Calculated properties

TlLaSiS4 (P2_1)
functional: DFT-HSE06
computed E_g: 3.56 eV

stannite Cu2MnSnS4 (I-42m)
functional: DFT-r2SCAN
mass density: 4.38 g/cm^3
E_compound − E_competing phases: 8 meV per atom
cohesion energy: 3.86 eV/atom
experiment: density 4.343 g/cm³ (tetragonal, X-ray density)

FeCoGaSi (F-43m), double counting: fixed, kelvin: 600
functional: PBEsol+DMFT at 600 K with a fixed double counting
magnetic-ion character at the poorer band edge in DMFT, set to 0 if gapless or if a wide band determines the gap: 0.0 %

DyAcSi (201) (Pnma)
functional: DFT-r2SCAN
surface energy: 0.90 J m-2

Cs9Mn2O2F9 (I4/mmm)
functional: r2SCAN+U
mass density: 4.77 g/cm^3
E_compound − E_competing phases: 32 meV per atom

Cs3MgBr5 (I4/mcm)
functional: DFT-r2SCAN
atomic volume: 40.4 Å³/atom

ordered YBr0.5Cl2.5 (Pm)
functional: r2SCAN+rVV10
atomic volume: 24.4 Å³/atom

Ta3TiC2 (P3m1)
functional: PET-OMat-S (machine-learned potential)
lowest Γ-point phonon frequency excluding acoustic modes (imaginary reported as negative): 55.31 cm-1

AgCuRu (P3m1)
functional: DFT-PBEsol
lowest Γ-point phonon frequency excluding acoustic modes (imaginary reported as negative): 82.33 cm-1

Nb3ZrC2 (Cm)
functional: DFT-PBEsol
formation energy: -0.56 eV/atom

ordered Cd0.5Zn0.5S (P-4m2), +2.4% biaxial strain in the (001) plane, other dimensions held
functional: DFT-PBEsol
lowest Γ-point phonon frequency excluding acoustic modes (imaginary reported as negative): 71.69 cm-1

VOsSi (Pnma)
functional: DFT-r2SCAN
bulk modulus B: 219 GPa